Calculated properties

At the r2SCAN+U level, MnNiCa2O6 (P312) shows a total magnetic moment of 3.0 μB/formula unit.

According to r2SCAN+D4, Sb2TeSe2 (R-3m) has a total magnetic moment of 0.00 μB/formula unit.

According to DFT (PBEsol), Y2NH2 (P-3m1) has a total magnetic moment of 0.00 μB/formula unit.

According to DFT (r2SCAN), Bi2LaO4I (P4/mmm) has a total magnetic moment of 0.00 μB/formula unit.

According to DFT (LDA), Al2PdIr2FeTi2 (P-4m2) (remark: another spin order may be lower) has a total magnetic moment of 0.54 μB/formula unit.

According to optB86b-vdW, GeRuTe (Pmn21) has a total magnetic moment of 0.00 μB/formula unit.

According to hybrid DFT (HSE06), Pd5Fe4 (I4/mmm) has a total magnetic moment of 15.38 μB/formula unit.

At the hybrid DFT (HSE06) level, MgNi7Co2O14B2 (P2/m) (remark: the magnetic order is undecided) shows a total magnetic moment of 2.00 μB/formula unit.